r²SCAN+rVV10 predicts that the ZnPtF6(01-12) surface in R-3, No. 148 has a surface energy of 0.56 J/m².
HSE06 with spin-orbit coupling where it matters, at 300 K predicts that CuGeAsS in R3m, No. 160 has a density-of-states mass of the electrons in HSE06 of 0.12 mₑ.
HSE06 gives a chlorine-on-oxygen substitution in tetragonal scheelite BiVO4 a transition level above valence band (+1/0) of 1.87 eV and a transition level below conduction band (+1/0) of 1.42 eV.
r²SCAN+U shifted to the HSE06 gap predicts that KCrUO6 in P21/c, No. 14 has a refractive index at 589 nm (nearly perpendicular to the ab plane) of 1.96, a refractive index at 589 nm (along b) of 2.00 and a refractive index at 589 nm (at 5° from a) of 2.06.
r²SCAN+U predicts that MnScF7 in P21 has an elastic constant (C46) of 5.7 GPa.
r²SCAN+rVV10 gives the (011) surface of Cs2UO2(NO3)4 in P21/c a surface energy of 0.23 J/m².
PBEsol gives BaAg2AuZn in I4mm a lowest optical phonon at the zone centre (negative if imaginary) of 56.29 cm⁻¹.
WC predicts that HfZr4Zn in P4/mmm, No. 123 has a density of states within about 0.2 eV of the Fermi level of 1.203 states/eV per atom.
LDA (VWN) gives Lu2ZrIn in P4/mmm, No. 123 (in the unit cell of Sc2ZrIn) (remark: doubtful) a mean Fermi velocity of 3.121 10⁵ m/s.
r²SCAN + SOC predicts that electrons in MgCdTe2 in Cm has a highest power factor over relaxation time (300 K) of 1.6 ×10¹⁰ W/(m K² s), a highest power factor over relaxation time (600 K) of 4.3 ×10¹⁰ W/(m K² s) and a highest power factor over relaxation time (900 K) of 11 ×10¹⁰ W/(m K² s).
r2SCAN predicts that the (100) surface of MnFe2Ni3 in C2/m (3.7 Å film) has a magnetic moment of 2.11 μB per atom.
HSE06 predicts that interstitial Te in Cd3BeTe4 in I-42m has a transition level above valence band (+1/0) of 0.31 eV and a transition level below conduction band (+1/0) of 1.76 eV.
r2SCAN predicts that the Pd2In3(10-10) surface in P-3m1, No. 164 (outermost layer PdIn, subsurface PdIn) has a work function of 4.21 eV.
HSE06 + SOC predicts that conduction-band electrons in C11H16N2O6Zn in P1, No. 1 (remark: The electrons are so heavy that they may hop rather than move in bands, which the calculation assumes) has a Seebeck coefficient at 300 K (doping 1e+18 per cm³) of -729 μV/K, a Seebeck coefficient at 300 K (doping 1e+19 per cm³) of -530 μV/K, a Seebeck coefficient at 300 K (doping 1e+20 per cm³) of -332 μV/K and a Seebeck coefficient at 300 K (doping 1e+21 per cm³) of -129 μV/K.
r2SCAN predicts that Sc2Sn3Bi in I41/amd, No. 141 has a shear modulus of 31.2 GPa, a Young's modulus of 80.8 GPa, a Poisson ratio of 0.30, a density of 7.34 g/cm³, a hydrostatic bulk modulus of 64.8 GPa and a universal anisotropy index of 0.51.
r²SCAN+rVV10 gives glassy Ta2O5–SiO2 (58.7 mol% Ta2O5, 41.3 mol% SiO2) (remark: a learned potential made the glass) a Cahill-Pohl minimum thermal conductivity at 300 K of 0.71 W/(m K), a Cahill-Pohl minimum thermal conductivity at high temperature of 0.76 W/(m K), a longitudinal speed of sound of 3.83 km/s and a transverse speed of sound of 2.24 km/s.